DFT results

Task: estimate the Boltzmann equation in the hybrid HSE06 result for fersmite (CaNb2O6).
Answer: fractional contribution of the wave-like channel to κph at T = 600 K (BTE, HSE06 force constants) 35.78 %, lattice thermal conductivity anisotropy ratio κ_max/κ_min at 600 K (BTE, HSE06) 1.82, lattice contribution to the thermal conductivity at 600 K, minimized over direction (Boltzmann equation, HSE06 hybrid functional) 1.77 W m⁻¹ K⁻¹, mean ratio of phonon linewidth to phonon frequency at 600 K from the Boltzmann equation with HSE06 force constants 4.80 % and orientation-averaged phonon thermal conductivity at 600 K calculated with the HSE06 hybrid functional 2.29 W m⁻¹ K⁻¹